Simulation summary

Formula, Symmetry, Functional, Result
CdZnO2, P3m1, "r2SCAN, at 0 K, by one route", Psp 59.2 μC/cm2
monoclinic ZnBeS₂, "Cm, monoclinic", r²SCAN, "Psp 70.2 μC/cm2; barrier height for polarisation switching, upper bound 226 meV atom⁻¹; polar double-well depth (upper bound) 129 meV atom⁻¹; upper limit on the intrinsic ferroelectric switching field Esw 79.4 MV/cm; energy difference ΔE (non-polar reference minus polar structure) 129 meV atom⁻¹"